Simulation summary

Formula & Symmetry & Theory & Result \\
\hline
VKP2O7 & P21/c & r²SCAN+U & density of states effective mass for electrons 6.3 m₀; N_c at 300 K 3.9e+20 per cm³; energy of the next same-spin conduction band above the lowest conduction band 0.00 eV; E_CBM(opposite spin) − E_CBM 1.28 eV; hole effective mass m_p* 40 m₀; hole density-of-states effective mass 13 m₀ \\
InMn2O5 & Cmcm & r²SCAN+U & ħω_p 2.25 eV; rms Fermi velocity ⟨v_F²⟩^(1/2) 4.80 ×10⁵ m/s; resistivity–mean free path product (ρλ) 46.7 ×10⁻¹⁶ Ω m²; smallest principal plasma frequency 0.20 eV; ω_p,max 3.89 eV; resistivity scaling figure of merit ρλ for the best axis 15.6 ×10⁻¹⁶ Ω m² \\
YBa2Sb3Te8 & P21/m & HSE06 & theoretical E_g^dir 1.16 eV; bandgap calculated with spin–orbit coupling (SOC) 0.92 eV \\
Rb2KNaPb4 & Cmcm & r2SCAN & number of 6p electrons per lead atom in filled states 2.9; lead 6p band centre (filled states only, valence band top at zero) -1.52 eV \\